At the r2SCAN+rVV10 level, PtNi6 [R-3] (remark: doubtful: it includes the strain energy of another functional's geometry) shows a formation energy of -0.04 eV/atom. At the PBEsol level, Al₆B₂N₂AsP₅ [P1, No. 1] (remark: doubtful: it relaxed to a cell whose proportions differ from the given one's by over 8%) shows a formation energy of -0.42 eV/atom. At the r2SCAN level, NaSi₆N₄ [Cc, No. 9] shows a formation energy of -0.81 eV/atom. According to r2SCAN+U+rVV10, FeNpBr6 [P-31m] has a formation energy of -1.32 eV/atom. According to TM, MnAuF₆ [R3̄, No. 148] (remark: doubtful: it includes the strain energy of another functional's geometry) has a formation energy of -1.78 eV/atom. According to PET-OMAD-S (machine-learned potential), NaCl₂ [C2/m, No. 12] has a formation energy of -1.24 eV/atom. According to PET-OMat-S (machine-learned potential), MgHoSn [I4/mmm, No. 139] has a formation energy of -0.55 eV/atom. According to r2SCAN, NbVC [P3m1] has a formation energy of -0.51 eV/atom. At the r2SCAN level, La₂Au₃In₅ [Cmc2₁, No. 36] shows a formation energy of -0.68 eV/atom. According to r2SCAN, Ru3AlSi2 [Pmma] has a formation energy of -0.75 eV/atom. At the r2SCAN level, Ce₅Y₃N₈ [R3̄m, No. 166] shows a formation energy of -1.78 eV/atom. At the PBEsol level, CsGaTe₂ [C2/c, No. 15] shows a formation energy of -0.70 eV/atom.